Computed values

crystal & symmetry & theory & maximum atomic magnetic moment μ$_{max}$ [μB] & net magnetization [T] & magnitude of the spin polarisation of the Fermi-level density of states [%] & lowest energy among non-FM spin configurations, referenced to FM [meV per magnetic atom] \\
\hline
TaMnCo$_{4}$ & No. 216 & OFR2 & 3.37 & 1.32 & 47 & 57 \\
Ag2TiNbS4 & P21/m & r2SCAN+rVV10 & 0.50 & 0.00 & 0.00 & -14 \\